Calculated properties

Crystal; Space group; Theory; Remark; Result
monoclinic CuMoO3F2; No. 11; r2SCAN meta-GGA; -; net moment 0.00 μB/formula unit
orthorhombic Fe2Pt3PdNi2; No. 25; GGA-PBEsol; another spin order may be lower; net magnetisation per formula unit 9.09 μ_B